Calculated properties

r²SCAN gives NbZnAl2 in I-4m2 a dNN(Nb–Al) of 2.66 Å and a dNN(Zn–Al) of 2.66 Å.

r²SCAN gives FePd₃ in Pmmn an elastic tensor component C44 of 38.9 GPa, an elastic tensor component C55 of 31.7 GPa and an elastic tensor component C66 of 49.1 GPa.

r²SCAN predicts that La₁₂AlGe₅ in Immm has a volume per atom of 30.9 A^3/atom.

r²SCAN predicts that La2HfO5 in Cmcm has a compression modulus of 129 GPa.